Computed values

- K2NaHoCl6 (P21/c): r2SCAN+rVV10 formation energy per atom -2.48 eV/atom
- LaYPd2As2 (lanthanum yttrium palladium arsenide) (No. 164): r2SCAN La 5d partial density of states at the Fermi level per eV per La atom 0.53, La 4f partial density of states at the Fermi level per eV per La atom 0.027, Y 4d partial density of states at the Fermi level per eV per Y atom 0.17, Pd 4d partial density of states at the Fermi level per eV per Pd atom 0.054, As 4s partial density of states at the Fermi level per eV per As atom 0.004, As 4p partial density of states at the Fermi level per eV per As atom 0.057
- V5CoRu6 intermetallic (No. 65): r2SCAN electronic DOS at the Fermi energy 0.75 per eV per atom
- (100)-oriented rock-salt hafnium(III) nitride surface (No. 225): r2SCAN WF 2.11 eV [expt.: HfN (Fm-3m): work function = 3.7 eV]
- AgCuIn2Se2Te2 (No. 5): r2SCAN+SOC (remark: The undoped crystal's own electrons and holes change the coefficient by 10 μV/K or more up to 10¹⁸ per cm³ at 300 K, up to 10¹⁹ at 600 K and up to 10²⁰ at 900 K, and the second set's often at heavier doping and lower temperature too. Those values, of which some even have their sign reversed, hang on the gap, and on giving electrons and holes the same relaxation time. r2SCAN usually makes a gap too narrow. HSE06 gives these bands a gap of 0.65 eV) intrinsic electrical conductivity in the most conductive direction divided by the relaxation time at 300 K 0.063 ×10¹⁸ per Ω m s, intrinsic electrical conductivity in the most conductive direction divided by the relaxation time at 600 K 0.57 ×10¹⁸ per Ω m s, intrinsic electrical conductivity in the most conductive direction divided by the relaxation time at 900 K 1.5 ×10¹⁸ per Ω m s, intrinsic conductivity per relaxation time σ/τ at 300 K along the second most conductive axis 0.054 ×10¹⁸ per Ω m s, intrinsic conductivity per relaxation time σ/τ at 600 K along the second most conductive axis 0.51 ×10¹⁸ per Ω m s, intrinsic conductivity per relaxation time σ/τ at 900 K along the second most conductive axis 1.4 ×10¹⁸ per Ω m s
- LiBaAlF6 (P21/c): r2SCAN m*_h (9° off [101]) 23 m_e
- Sc3IrO6 (scandium iridium oxide) (No. 148): r2SCAN Pugh's ductility index (B/G) 3.06, P-wave velocity V_P 6.87 km/s, S-wave velocity V_S 3.28 km/s, average sound velocity 3.69 km/s, Θ_D 483 K, theoretical minimum κ_L 1.4 W/(m K)
- Pd8AuSb2 (C2/m): r2SCAN plasma energy 4.11 eV, root-mean-square Fermi velocity 4.66 ×10⁵ m/s, ρλ 14.6 ×10⁻¹⁶ Ω m², smallest principal plasma frequency 3.88 eV, ħω_p (max) 4.30 eV, ρλ product along the best axis 13.3 ×10⁻¹⁶ Ω m²
- Br2I4Rb2V (No. 139): WC magnetization M 0.11 Bohr magnetons per atom
- AsBa4ClTe2 (No. 10): r2SCAN+rVV10 CBM effective mass 0.42 m_e
- BaAg2HfSe4 (I222), (001) surface, 12.7 Å film: HSE06 surface ionization potential (IP) 5.54 eV
- ordered Mg0.5Zn0.5Se (No. 122): r2SCAN+rVV10 formation energy per atom -1.13 eV/atom
- amorphous Fe61Si18Y21 alloy: r2SCAN (remark: a learned potential made the glass) density 5.98 g/cm³
- La2Zn5Al3 intermetallic (No. 115), at 4.5 GPa: r2SCAN (remark: doubtful) average DOS within approximately ±0.2 eV of the Fermi level 0.360 states/eV per atom
- Hf2GaSb3 (hafnium gallium antimonide) (No. 115): PBEsol+SOC Drude plasma frequency in the a direction 4.5 eV, ω_p (E ∥ c) 2.2 eV
- Cd3SeTe5Zn3 (No. 156), at 0.5 GPa: r2SCAN (remark: without LO-TO splitting) highest phonon wavenumber at q = 0 (without LO–TO splitting) 220 cm-1
- C (Fd-3m), Al on C's site next to a vacancy of C: HSE06 (remark: Al_C–v_C(-3) may not be converged) E_b (E_F at the CBM, > 0 is attractive) 7.30 eV
- BiCoRuO6 (P312): r2SCAN+U reflectance (λ = 450 nm) 22 %, reflectance (λ = 550 nm) 24 %, reflectance (λ = 633 nm) 38 %, reflectance (λ = 650 nm) 41 %
- CSi9 (No. 160): SevenNet-l3i5 (machine-learned potential) min. optical phonon freq. at Γ (imag. as negative) 84.11 cm-1
- FInO5Se2 (No. 20): r2SCAN electron effective mass along the b axis 0.95 m_e, m_e*[100] 1.6 m_e, electron m* (∥ c) 2.6 m_e
- ordered ZnTe0.5S0.5 (No. 115), electrons: r2SCAN+SOC absolute Seebeck coefficient S(T = 900 K) at doping level N = 1e+18 cm⁻³ -420 uV/K, absolute Seebeck coefficient S(T = 900 K) at doping level N = 1e+19 cm⁻³ -231 uV/K, absolute Seebeck coefficient S(T = 900 K) at doping level N = 1e+20 cm⁻³ -93 uV/K
- B5GaN3P3 (No. 8): PET-OMAD-S (machine-learned potential) formation energy per atom -0.29 eV/atom
- chalcopyrite CdSb2Sn, at 300 K: r2SCAN+rVV10 lattice thermal conductivity along the a axis 5.2 W/(m K), LTC along the b-axis 5.2 W/(m K), c-axis phonon thermal conductivity k_ph 5.4 W/(m K)
- Cl2HLu (No. 194): r2SCAN+rVV10 formation energy per atom -2.04 eV/atom